Simulation summary

Compound  Symmetry  Method  Result
tetragonal ErO2S3U2  No. 139  r²SCAN  ⟨V_Bader⟩(Er) 14.7 Å³; ⟨V_Bader⟩(U) 18.3 Å³; ⟨V_Bader⟩(O) 10.8 Å³; ⟨V_Bader⟩(S) 27.1 Å³
Ca2CuSi  P21/m  r²SCAN  ⟨V_Bader⟩(Ca) 16.1 Å³; ⟨V_Bader⟩(Cu) 29.0 Å³; ⟨V_Bader⟩(Si) 35.7 Å³
tetragonal Al2InPd5  No. 139  r²SCAN  ⟨V_Bader⟩(Pd) 18.7 Å³; ⟨V_Bader⟩(In) 15.7 Å³; ⟨V_Bader⟩(Al) 5.5 Å³
CdMn2TiO6  R3  r2SCAN+U  ⟨V_Bader⟩(Cd) 13.8 Å³; ⟨V_Bader⟩(Mn) 8.2 Å³; ⟨V_Bader⟩(Ti) 7.0 Å³; ⟨V_Bader⟩(O) 12.1 Å³